Simulation summary

KAu3In4 (P4/mmm) | r²SCAN | volume of the conventional unit cell (Z = 1) 200.8 Å³